Computed values

Q: What does DFT-r2SCAN give for BaCa2F6 [No. 12]?
A: The elastic constant (C46) is 5.6 GPa.

Q: What does r2SCAN+rVV10 shifted to the HSE06 gap give for K3Sc3US8 [R-3m]?
A: The refractive index at 589 nm (across c) is 2.42 and the refractive index at 589 nm (along c) is 2.14.